At the r2SCAN level, ZnNi$_{6}$Fe (P4/mmm, tetragonal) shows a total magnetic moment per atom of 0.82 Bohr magnetons per atom. According to r2SCAN, CuPtPdNi (I-4m2, tetragonal) has a total magnetic moment per atom of 0.39 Bohr magnetons per atom.